## Zr3Fe4Ge4 (space group Immm)
r2SCAN results
volume of the conventional unit cell (22 atoms): 345.2 Å³

## Sc2Ti8C9 (space group C2/m)
r2SCAN results
volume of the conventional unit cell: 424.8 Å³
number of atoms in the cell: 38

## In₅GaSb₆ (indium gallium antimonide) (space group C2/m)
PBE results
volume of the conventional unit cell: 678.5 Å³
number of formula units Z: 2

## intermetallic SrPdZnAl₂ (space group I4mm)
r2SCAN results
volume of the conventional unit cell: 203.8 Å³
number of atoms in the cell: 10

## Sc₈ZrN₆ (scandium zirconium nitride) (space group C2/m)
r2SCAN results
volume of the conventional unit cell: 423.9 Å³
number of atoms in the cell: 30

## Rb₂AuAs (rubidium gold arsenide) (space group Cmcm)
PET-OMAD-S+D3(BJ) (machine-learned potential) results
volume of the conventional unit cell: 463.9 Å³
number of formula units Z: 4

## ScGaAl₂N₄ (scandium gallium aluminum nitride) (space group P3m1)
PBE results
volume of the conventional unit cell: 95.13 Å³
number of formula units Z: 1

## Co₃Si (cobalt silicide) (space group Fm-3m)
LDA results
volume of the conventional unit cell (16 atoms): 161.7 Å³

## LiMnSO₄F (space group P-1)
r2SCAN results
volume of the conventional unit cell: 189.4 Å³
number of formula units Z: 2

## Ba₂K₂OTe₂ (space group I4/mmm)
r2SCAN results
volume of the conventional unit cell: 477.3 Å³
number of atoms in the cell: 14

## Ge (space group P4₃2₁2)
AM05 results
volume of the conventional unit cell (12 atoms): 248.0 Å³
volume per atom: 20.67 Å³

## LiCoF4 (space group Cmmm)
CHGNet 0.3.0 (machine-learned potential) results
remark: not the ground state
volume of the conventional unit cell: 134.8 Å³
number of formula units Z: 2

## SiTe (space group Cmc2₁)
r²SCAN+D3(BJ) results
volume of the conventional unit cell (8 atoms): 229.0 Å³
volume per atom: 28.63 Å³

## BaInP (barium indium phosphide) (space group P4/nmm)
HSE06 results
volume of the conventional unit cell: 200.4 Å³
number of atoms in the cell: 6

## Ca2Hf3ZrIr4 (space group C222)
LDA results
volume of the conventional unit cell: 418.9 Å³
number of atoms in the cell: 20
volume per atom: 20.95 Å³

## intermetallic TiNi₄Cu₃ (space group I4/mmm)
EAM (force field) results
volume of the conventional unit cell: 189.8 Å³
number of atoms in the cell: 16

## SnBa₄Si₂Ge₉ (space group Cm)
PET-MAD-S 1.6 (machine-learned potential) results
volume of the conventional unit cell: 822.2 Å³
number of formula units Z: 2
volume per atom: 25.69 Å³

## Ca₂GaSe (calcium gallium selenide) (space group Cmcm)
r2SCAN results
volume of the conventional unit cell (16 atoms): 420.0 Å³

## YAlIn₂N₄ (yttrium aluminum indium nitride) (space group P-42m)
TM results
volume of the conventional unit cell: 117.5 Å³
number of atoms in the cell: 8

## intermetallic SrRhGa (space group P4/nmm)
HSE06 results
volume of the conventional unit cell: 146.0 Å³
number of formula units Z: 2
volume per atom: 24.33 Å³

## Mg2Zn3CdSe4Te2 (space group Cm)
MACE-MPA-0 (machine-learned potential) results
volume of the conventional unit cell (24 atoms): 670.8 Å³

## CuAu-ordered InGaSb2 (space group P-4m2)
r2SCAN results
volume of the conventional unit cell (4 atoms): 128.2 Å³

## Au₉Ti₂₄N₁₆ (gold titanium nitride) (space group Cm)
r2SCAN results
volume of the conventional unit cell (Z = 2): 1201 Å³

## Cu2InBSe4 (space group I-4)
r²SCAN+rVV10 results
volume of the conventional unit cell (Z = 2): 325.0 Å³

## LiRhO2 (space group R-3m)
PBE results
volume of the conventional unit cell (hexagonal axes): 145.5 Å³
number of atoms in the cell: 12
volume per atom: 12.12 Å³

## Pb₂HfTiO₆ (lead hafnium titanium oxide) (space group Fm-3m)
r2SCAN results
volume of the conventional unit cell (40 atoms): 518.3 Å³

## GeSeS (space group P2₁/c)
r²SCAN+D4 results
volume of the conventional unit cell (12 atoms): 313.6 Å³

## C₂₆H₂₂N₄O₄ (space group P-1)
r²SCAN+rVV10 results
volume of the conventional unit cell (56 atoms): 527.5 Å³

## Ba₂IF₃ (space group P-3m1)
r²SCAN+rVV10 results
volume of the conventional unit cell: 139.3 Å³
number of atoms in the cell: 6

## InAlS2 (space group Cc)
PET-OMAD-S (machine-learned potential) results
volume of the conventional unit cell: 370.7 Å³
number of formula units Z: 4

## wurtzite-derived ZnSiN₂
PBE results
volume of the conventional unit cell: 168.8 Å³
number of atoms in the cell: 16

## PtTe2 (space group P-3m1)
rVV10 results
volume of the conventional unit cell: 80.22 Å³
number of formula units Z: 1